According to r2SCAN+U, Ni7Al2O10 [Pmma] has a density of 5.93 g/cm³ and an energy above competing phases of 28 meV/atom.

According to DFT (r2SCAN), tetragonal lanthanum iron arsenide oxide (temperature: 300 K) has a lattice thermal conductivity (a) of 14 W/(m K), a lattice thermal conductivity (b) of 14 W/(m K) and a lattice thermal conductivity (c) of 6.1 W/(m K).

According to hybrid DFT (HSE06), Mg2V3O8 [#186] has a sizes of the largest moments within atomic spheres (V) of 0.80 μB.

At the DFT (r2SCAN) level, Cs7Rb2AuO [#63] (remark: the magnetic order is undecided) shows a largest atomic moment of 0.02 μB, a magnetisation of 0.00 T and a size of the spin polarisation at Fermi level of 0.00 %.

According to DFT (r2SCAN), Be3HgTeS3 [R3m] has a volume of 19.0 Å³ per atom.

According to DFT (r2SCAN), IrPd2Al2 [#65] has a resistivity times mean free path along worst axis of 20.6 ×10⁻¹⁶ Ω m².

According to r2SCAN+rVV10, CsO(010)/Bi2Te3(0001) has a work of separation of 0.38 J/m², a shortest distance across of 3.60 Å and an interface dipole of -1.90 eV.

According to PBEsol+DMFT, VMoP2 [#25] (m/n superlattice, m = 3, n = 3) has a largest lasting moment of a d shell in the paramagnet of 0.190 μB, a largest instantaneous moment of a d shell of 1.836 μB and a mass enhancement of the quasiparticles of 1.173.

According to DFT (PBEsol), Pb2CdSnSe4 [#160] (-1.6% strain applied along the [0001] axis) has a lowest optical phonon at the zone centre (negative if imaginary) of 45.02 cm⁻¹.

At the r2SCAN and PBEsol+U level, MnSc2Se2S2 [Cm] (remark: signs depend on the cell's orientation) shows a piezoelectric stress coefficient (e11) of 0.08 C/m², a piezoelectric stress coefficient (e12) of 0.04 C/m², a piezoelectric stress coefficient (e13) of -0.14 C/m², a piezoelectric stress coefficient (e15) of -0.05 C/m², a piezoelectric stress coefficient (e24) of 0.10 C/m² and a piezoelectric stress coefficient (e26) of -0.05 C/m².

At the DFT (r2SCAN) level, Ag3AuSe2 [#214] shows a highest polar longitudinal frequency of 214 cm-1.

At the DFT (r2SCAN) level, a (310) slab of Ti4V2Ga2Ge4C3 [#36] shows a work function of 4.13 eV.

At the r2SCAN+U level, Ag3Mn(PO4)2 [#2] shows a nearest neighbours (P–O) of 1.52 Å, a nearest neighbours (Mn–O) of 1.91 Å and a nearest neighbours (Ag–O) of 2.17 Å.

At the perturbation theory (r2SCAN) level, HgCd7Te8 [#216] shows an electronic permittivity, as AMSET was given it of 8.1.

According to DFT (r2SCAN), MgTiRhIn [#216] has a theoretical band gap of 0.63 eV.

According to DFT (r2SCAN), Y3Pd3Cu [#44] has an interband ε2 (0.5 eV) of 67, an interband ε2 (0.75 eV) of 46, an interband ε2 (1 eV) of 34, an interband ε2 (1.25 eV) of 30, an interband ε2 (1.5 eV) of 19 and an interband ε2 (2 eV) of 14.

At the DFT (r2SCAN) level, Ba2MgSn3 [#8] shows an elastic constant (C11) of 50.1 GPa, an elastic constant (C12) of 26.3 GPa, an elastic constant (C13) of 13.1 GPa, an elastic constant (C22) of 72.1 GPa, an elastic constant (C23) of 17.8 GPa and an elastic constant (C33) of 67.2 GPa.

At the DFT (PBEsol) level, Fr2KAsH2F4 [#139] shows a theoretical smallest direct gap of 2.309 eV.

At the r2SCAN + spin-orbit coupling level, Zn2MnN3 [Cmc21] shows an orbital moments (spins along [0.03 1 0], Mn) of -0.015 μB.

According to DFT (r2SCAN), a (110) slab of manganese distannide (MnSn2) [#140] has an adsorption energy of H by r2SCAN of -0.18 eV, an adsorption energy of Cl by r2SCAN of -1.23 eV and an adsorption energy of H less that of Cl by r2SCAN of 1.05 eV.

According to DFT (r2SCAN), NiAu4Zn2 [I4/mmm] has a bulk modulus of 138 GPa.

According to r2SCAN with HSE06 band edges, a Cr atom occupying a Li lattice site (Cr_Li) in Rb2Li14Pb3O14 [#71] (8l site at (0, 0.35, 0.27), under the defect's most favorable growth conditions) (remark: further charges may be stable) has a formation energy with Fermi level at valence band top (charge -1) of 8.61 eV, a formation energy with Fermi level at valence band top (charge -2) of 11.88 eV and a formation energy with Fermi level at valence band top (charge -3) of 15.40 eV.

At the hybrid DFT (HSE06) level, diplatinum silicide (Pt2Si) [#139] (biaxial ε_∥ = -1.2%, (100) plane) shows a lowest optical phonon at the zone centre (negative if imaginary) of 149.6 cm⁻¹.

According to r2SCAN with HSE06 band edges, the P vacancy (V_P) in Ga7AlP8 [#216] (Wyckoff position 16e (0.88, 0.88, 0.88), at the chemical potential limit most favorable to the defect) (remark: further charges may be stable) has a formation energy with Fermi level in mid gap of 2.75 eV.

At the r2SCAN+U level, Rb7Na4Ce4SnF24 [P1] shows a density of 4.11 g/cm³ and an energy above competing phases of 90 meV/atom.

According to DFT (r2SCAN), NbRh3Ga2 [#123] has an electron phonon coupling lambda of 0.35, a three lowest branches share of lambda of 49 %, a superconducting temperature of 0.00 K, a superconducting temperature anisotropic of 2.0 K, a Sommerfeld coefficient with phonon enhancement of 6.1 mJ/(K² mol of formula units) and a states of both spins at Fermi level of 0.32 per eV per atom.

According to DFT (r2SCAN), NaClO4·H2O [C2/c] has an elastic constant (C11) of 19.4 GPa, an elastic constant (C12) of 14.2 GPa, an elastic constant (C13) of 13.4 GPa, an elastic constant (C22) of 33.3 GPa, an elastic constant (C23) of 8.8 GPa and an elastic constant (C33) of 27.4 GPa.

According to DFT (PBEsol), SrMnF6 [#166] has an elastic constant C44 of 26.98 GPa, a largest spin moment on one atom of 2.478 μB, a Poisson's ratio (Hill average) of 0.342, a longitudinal speed of sound in a polycrystal of 4.603 km/s, a transverse speed of sound in a polycrystal of 2.256 km/s and an elastic Debye temperature of 326.6 K.

At the DFT (r2SCAN) level, Ru2Ga3 [I4/mmm] shows a formation energy of -0.35 eV per atom.

At the DFT (r2SCAN) level, Zr2NbSn [#123] shows a mean Bader basin volume (Zr) of 17.1 Å³, a mean Bader basin volume (Nb) of 22.4 Å³ and a mean Bader basin volume (Sn) of 27.1 Å³.

According to HSE06 + spin-orbit coupling, electrons in BaSO4 [Pnma] has a Seebeck coefficient at 300 K (doping 1e+18 per cm³) of -399 μV/K, a Seebeck coefficient at 300 K (doping 1e+19 per cm³) of -209 μV/K, a Seebeck coefficient at 300 K (doping 1e+20 per cm³) of -67 μV/K and a Seebeck coefficient at 300 K (doping 1e+21 per cm³) of -42 μV/K.

According to DFT (r2SCAN), a neutral Sn vacancy in BaSn2 [P-3m1] (Sn-rich) has a unrelaxed formation energy of 1.78 eV and a change of net moment of 0.0 μB.